Computed values

TaCo6Ga in P4/mmm | r²SCAN | calculated Eg: 0.00 eV
zincochromite (zinc chromite) | rev-vdW-DF2 | G (polycrystalline average): 62.9 GPa | isotropic Young's modulus: 170 GPa | Poisson's ratio (polycrystalline average): 0.348 | elastic stiffness coefficient c11: 256 GPa | elastic stiffness coefficient c12: 151 GPa | elastic stiffness coefficient c13: 151 GPa
ZnGe(SO4)3 in R3c, no. 161 | r²SCAN | number of 3d electrons per zinc atom in filled states: 10 | barycentre of the filled part of the Zn 3d band referenced to the valence band edge Ev: -3.55 eV | number of 4s electrons per germanium atom in filled states: 0.6 | barycentre of the filled part of the Ge 4s band referenced to the valence band edge Ev: -10.70 eV | number of 4p electrons per germanium atom in filled states: 1.1 | barycentre of the filled part of the Ge 4p band referenced to the valence band edge Ev: -7.82 eV
P63/mmc LaSeF(10-10) on Ia-3 Mg3P2(100) | r²SCAN+rVV10 | separation work: 0.911 J/m2 | shortest distance across the interface: 1.90 Å | interface dipole (ID): -0.402 eV